rhombohedral Na2LiVBr6 (space group No. 146) by r2SCAN+U+rVV10 => conventional cell volume (hexagonal axes) 774.3 Å³, number of atoms in the cell 30, volume per atom 25.81 Å³
rhombohedral La4Ag2CdGa (space group No. 166) by PET-OMat-S (machine-learned potential) => conventional cell volume (hexagonal axes, Z = 3) 683.1 Å³
Ta4Cr (space group I4/m) by DFT-PBEsol => conventional cell volume (Z = 2) 164.2 Å³
tetragonal SrN2 (space group No. 139) by DFT-PBE => conventional cell volume (6 atoms) 93.74 Å³, volume per atom 15.62 Å³
triclinic PtSCl2 (space group No. 2) by vdW-DF-C09 (remark: doubtful: it relaxed to a cell whose proportions differ from the given one's by over 8%) => conventional cell volume (8 atoms) 167.4 Å³
orthorhombic La3Ge2Si2 (space group No. 71) by DFT-r2SCAN => conventional cell volume (Z = 2) 346.2 Å³
Cs2KLuCl6 (space group Fm-3m) by r2SCAN0 => conventional cell volume 1360 Å³, number of formula units Z 4
orthorhombic RbSnO(AsO4) (space group No. 33) by DFT-r2SCAN => conventional cell volume (64 atoms) 1020 Å³, volume per atom 15.94 Å³